According to r²SCAN+rVV10, cubic Mg2Sn has a unit cell volume (12 atoms) of 306.4 Å³. According to PET-OMAD-S (machine-learned potential), tetragonal BaRu2SbP (space group No. 107) has a unit cell volume (Z = 2) of 215.0 Å³.